DFT results

PBE+D3(BJ) run on TaSnS2Se2 (P3m1, #156) finished: unit cell volume = 131.3 Å³, number of formula units Z = 1
DFT-PBEsol run on FeSN (Pmn2_1, #31) finished: unit cell volume = 59.32 Å³, number of atoms in the cell = 6, volume per atom = 9.887 Å³